Simulation summary

Sr2Mg2P3 (C2/m), at 300 K | DFT (r2SCAN) | intragranular κ_lat along the a axis (grain size 100 nm): 1.8 W/m-K | grain-interior phonon thermal conductivity parallel to b at 100 nm grain size: 3.1 W/m-K | κL along c in a single 100 nm grain: 1.9 W/m-K